DFT results

[r2SCAN] InNTiZr (space group P-3m1, no. 164), (10-11) surface plane, half a plane of N termination above In: tensile surface stress averaged over directions = 1.2 N/m
[r2SCAN+rVV10] C12H8Cl2CoN4S2 (space group P-1), (001) surface, ending in Cl over Cl, H and C: tensile surface stress averaged over directions = 0.0 N/m
[r2SCAN] InLaPd2 (space group P6_3/mmc, no. 194), (10-10) surface plane, half a plane of In termination above LaPd2: tensile surface stress averaged over directions = 1.5 N/m
[r2SCAN] LaO9Ta3 (space group Pnma, no. 62), (010) surface plane, half a plane of LaO3 termination above 2 O: tensile surface stress averaged over directions = 1.4 N/m